Simulation summary

According to r²SCAN, La₄RhAl₁₂ (Im3̄m, cubic) has an energy above hull of 84 meV/atom, a cohesive energy of 4.28 eV/atom, a states at Fermi level of 0.32 per eV per atom, an unenhanced Sommerfeld coefficient of 12.9 mJ/(mol K²) and a density of 4.61 g/cm³.
According to r²SCAN+rVV10, PtBi₃ (Im3̄, cubic) has an energy above hull of 56 meV/atom, a cohesive energy of 3.59 eV/atom, a states at Fermi level of 0.54 per eV per atom, an unenhanced Sommerfeld coefficient of 5.08 mJ/(mol K²), a density of 11.41 g/cm³ and a formation energy with spin-orbit coupling of -0.071 eV/atom.
According to r²SCAN, Ca₂Zn₄InGa₃ (P4̄m2, tetragonal) has an energy above hull of 31 meV/atom, a cohesive energy of 2.47 eV/atom, a states at Fermi level of 0.33 per eV per atom, an unenhanced Sommerfeld coefficient of 7.7 mJ/(mol K²) and a density of 5.62 g/cm³.
At the r²SCAN level, CaY₅Mg₆ (Immm, orthorhombic) shows an energy above hull of 9 meV/atom, a cohesive energy of 2.85 eV/atom, a states at Fermi level of 0.81 per eV per atom, an unenhanced Sommerfeld coefficient of 23.0 mJ/(mol K²) and a density of 3.08 g/cm³.